We ran DFT-PBEsol on CaSnS2 [P4/nmm] (started as Pmn21) and found that its bulk modulus K is 60 GPa. When Cd1 Pb4 Se5 [I4/mmm, #139] is calculated with AM05 (remark: doubtful: the gap is so narrow that the bands may be inverted), the electron effective mass is 0.20 m₀.